Cs2(BF4)Cl [I4/mcm] / PBEsol / unit cell volume (32 atoms): 726.1 Å³
PbCl4 [I-42m] / rVV10 / unit cell volume (10 atoms): 296.8 Å³
Rb2PuBr4Cl2 [C2/m] / r²SCAN+U / unit cell volume (18 atoms): 624.2 Å³
B2NSb [C2/m] / rev-vdW-DF2 / unit cell volume: 206.4 Å³ / number of atoms in the cell: 16